Computed values

Compound, Space group, Functional, Result
MoCo2B4, Immm, PET-OMat-S (machine-learned potential), cell volume V (14 atoms) 115.3 Å³; volume per atom 8.234 Å³
PdSi6, "P3m1, No. 156", DFT (r2SCAN), volume of the unit cell 1478 Å³; number of formula units Z 11
RbTl2UI6, R3, r2SCAN+U, volume of the unit cell (hexagonal axes) 1517 Å³; number of formula units Z 3
PdFeAsCl, "Pmm2, No. 25", rev-vdW-DF2, conventional cell volume 79.28 Å³; number of formula units Z 1
ilmenite-type silver metaantimonate, -, DFT (PBEsol), "unit cell volume (hexagonal axes, 30 atoms) 409.4 Å³"
IrCoCa3O6, "C2/c, No. 15", PBE+U, cell volume 545.2 Å³; number of formula units Z 4
NaKSe, "P4/nmm, No. 129", DFT (r2SCAN), unit-cell volume (6 atoms) 172.9 Å³; volume per atom 28.81 Å³
PdY5Se4, "C2/m, No. 12", DFT (r2SCAN), volume of the unit cell (Z = 2) 484.6 Å³